## Pd3SnTe [Pmc21]
r2SCAN results
NN Pd–Te separation: 2.67 Å
NN Pd–Sn separation: 2.68 Å

## MnInZrS₃ [Cmcm, no. 63]
r2SCAN results
elastic constant C11: 79.0 GPa
elastic constant C12: 8.9 GPa
elastic constant C13: 23.2 GPa
elastic constant C22: 34.8 GPa
elastic constant C23: 18.6 GPa
elastic constant C33: 145 GPa

## Sr3P14 [P21/c], interstitial H
r2SCAN with HSE06 band edges results
(1+/1-) level relative to the valence band maximum: 1.70 eV
(1+/1-) level's depth below the conduction band minimum: 0.85 eV

## ZrSn [Cmcm, no. 63]
HSE06 results
calculated E_gap: 0.0 eV

## MoCr₄Pt [F4̄3m, no. 216]
r2SCAN results
remark: The state that began with all its spins parallel has lost its moments, and lies 5.5 meV per spin above this order in r2SCAN, which is far less than parallel spins do in the model. So its spins don't follow the model, and none of these values can be relied on
asymptotic Curie temperature: -573 K

## TlAgS [Pnma, no. 62], electrons
HSE06+SOC results
Seebeck coefficient (1e+18 cm⁻³ doping, 600 K): -487 uV/K
Seebeck coefficient (1e+19 cm⁻³ doping, 600 K): -290 uV/K
Seebeck coefficient (1e+20 cm⁻³ doping, 600 K): -114 uV/K

## Na₄Sc₃PuS₈ [R3̄m, no. 166]
r2SCAN results
enthalpy of formation: -2.0 eV per atom

## alpha-disodium disulfide, 300 K
r2SCAN results
lattice thermal conductivity along the a axis: 1.9 W/m·K
phonon thermal conductivity along b: 1.9 W/m·K
lattice thermal conductivity along the c axis: 1.9 W/m·K

## Ag₂BO₂F [Cmcm, no. 63], holes
HSE06+SOC results
Seebeck coefficient (1e+18 cm⁻³ doping, 300 K): 672 uV/K
Seebeck coefficient (1e+19 cm⁻³ doping, 300 K): 473 uV/K
Seebeck coefficient (1e+20 cm⁻³ doping, 300 K): 275 uV/K
Seebeck coefficient (1e+21 cm⁻³ doping, 300 K): 89 uV/K

## Al2Mo3O12 [Pbcn], holes
r2SCAN+SOC results
Seebeck coefficient (1e+18 cm⁻³ doping, 600 K): 771 uV/K
Seebeck coefficient (1e+19 cm⁻³ doping, 600 K): 573 uV/K
Seebeck coefficient (1e+20 cm⁻³ doping, 600 K): 375 uV/K
Seebeck coefficient (1e+21 cm⁻³ doping, 600 K): 185 uV/K

## Ti7CrC8 [Fm-3m], double counting: fixed, bands: r2scan, kelvin: 600
r2SCAN+DMFT at 600 K with a fixed double counting results
magnetic-ion character at the poorer band edge in DMFT, set to 0 if gapless or if a wide band determines the gap: 0.00 %

## BaSiS₃ [C2/m, no. 12]
SevenNet-0+D3(BJ) (machine-learned potential) results
lowest optical-branch frequency at the BZ center (negative for an imaginary mode): 49.80 cm^-1

## BaYPd₂In₄ [Amm2, no. 38]
r2SCAN results
DOS(E_F): 0.43 per eV per atom

## nickel antimony sulfide [Pmn2₁, no. 31]
r2SCAN results
compression modulus: 94 GPa

## Cs3Nd2TbTe6 [C2/m]
r2SCAN+rVV10 results
Te 5p orbital occupancy per atom: 4.8
normalized first moment of the occupied Te 5p projected density of states about the VBM: -1.51 eV

## hafnium orthosilicate [I4₁/amd, no. 141], silicon–boron defect pair (Si_Hf–B_Si)
r2SCAN results
metastable (1+/0) level relative to the valence band maximum: -0.27 eV

## substitutional Ge on the Ga site at the Pt(001)/GaAs(001) interface, 1.56 × 10¹⁴ atoms per square centimeter
r2SCAN results
remark: an idealized interface; this method failed its lab check on Si and Ge
ΔSBH for electrons (doped − undoped): 0.01 eV

## CuMgInTe₃ [Cm, no. 8], hydrogen interstitial (Hᵢ)
HSE06 results
(1+/1-) level relative to the valence band maximum: 0.67 eV
(1+/1-) level's depth below the conduction band minimum: 0.75 eV

## Sc₆Ge₂SbSe₃ [C2/m, no. 12], 121Sb Mössbauer spectrum
r2SCAN results
δ_IS (Sb, rel. to InSb): 1.41 mm/s
antimony nuclear quadrupole coupling e²Qq: -0.35 mm/s
electric field gradient (EFG) V_zz at antimony nuclei: 0.80 ×10²¹ V/m²
asymmetry parameter of the electric field gradient at Sb: 0.41

## 4H-SiC [P63mc], Al on Si's site next to Be on Si's site
r2SCAN results
(0/1-) level relative to the valence band maximum: 0.12 eV
(1-/2-) level relative to the valence band maximum: 0.65 eV
(2-/3-) level relative to the valence band maximum: 1.37 eV

## 1T'-molybdenum ditelluride(0 0 1) slab, outermost layer Te, subsurface Te and Mo
r2SCAN+rVV10 results
mean E_surf: 0.18 J m-2
energy per unit area to cleave the crystal: 22.7 meV Å⁻²
mean direction-averaged surface stress (tensile positive): 0.3 N/m

## BaPt₂In [R3̄m, no. 166]
r2SCAN results
remark: metallic, and in good metals electrons carry most of the heat
electronic thermal conductivity κ_e at 300 K estimated using the Wiedemann-Franz law: 41 W/m·K
bulk modulus divided by modulus of rigidity: 2.42
v_l: 3.11 km/s
shear sound velocity: 1.60 km/s
mean sound speed: 1.80 km/s
characteristic Debye temperature Θ: 181 K
lower limit of lattice thermal conductivity: 0.40 W/m·K

## Ca₆FeSb₂ [P6̄2m, no. 189], u: 5.9, double counting: fixed, bands: pbesol, kelvin: 600
PBEsol+DMFT at 600 K with U = 5.9 eV and a fixed double counting results
magnetic-ion character at the poorer band edge in DMFT, set to 0 if gapless or if a wide band determines the gap: 0.00 %

## Ba₂Mg₁₂Si₇ [P6̄, no. 174]
r2SCAN results
modulus of rigidity (G): 40.4 GPa
E-modulus: 97.0 GPa
Poisson's ratio: 0.20
ρ: 2.76 g/cm3
bulk modulus B: 54.3 GPa
universal anisotropy: 0.09

## BaLa₂F₈ [C2/m, no. 12]
r2SCAN results
energy above the hull (EAH): 24 meV per atom
cohesive energy (E_coh): 5.94 eV per atom
ρ: 5.73 g/cm3

## aluminum monotelluride [R3̄m, no. 166]
HSE06+D3 results
enthalpy of formation: -0.4 eV per atom

## melt-quenched amorphous (SnO₂)₀.₈₁₇(Ga₂O₃)₀.₁₈₃
r2SCAN+rVV10 results
remark: a learned potential made the glass; this method failed its lab check; its conductivities tend to be low
Allen–Feldman κ at 100 K: 0.447 W/m·K
Allen–Feldman κ at 150 K: 0.602 W/m·K
Allen–Feldman κ at 200 K: 0.710 W/m·K
Allen–Feldman κ at 250 K: 0.787 W/m·K
Allen–Feldman κ at 400 K: 0.908 W/m·K
Allen–Feldman κ at 500 K: 0.945 W/m·K

## cadmium cyanamide (011̄2) covered by titanium diboride (101̄1)
r2SCAN+rVV10 results
shortest interatomic distance across the interface: 1.52 Å
interface dipole (ID): 0.80 eV

## Ga₅Al₃Sb₈ [Cm, no. 8], silicon on the gallium site (Si_Ga) (site 2 of 3), 20% Si substitution
HSE06 results
calculated widest DOS gap near the Fermi level E_F: 0.465 eV
calculated E_gap (HOMO-LUMO): 0.000 eV

## YZn₂In [Pmma, no. 51]
r2SCAN results
Y 4d PDOS at E_F (states/eV/Y atom): 0.65
Zn 3d PDOS at E_F (states/eV/Zn atom): 0.009
In 5s PDOS at E_F (states/eV/In atom): 0.086
In 5p PDOS at E_F (states/eV/In atom): 0.26

## Th6IrCl15 [Im-3m]
r2SCAN+rVV10 results
mean atomic volume: 32 A^3/atom

## yttrium scandate [Pnma, no. 62], magnesium on the scandium site (Mg_Sc)
r2SCAN with HSE06 band edges results
E_ZPL (electron capture, initial charge 0): 5.56 eV
d_FC (electron capture, initial charge state 0): 1.10 eV
average phonon energy for electron capture in charge state 0: 52 meV
lower-bound Huang-Rhys factor for capture of an electron by the defect with charge 0: 21.2
classical electron capture barrier ΔE_b (initial charge 0): 4.54 eV
PL peak position for radiative electron capture by the 0 charge state: 4.47 eV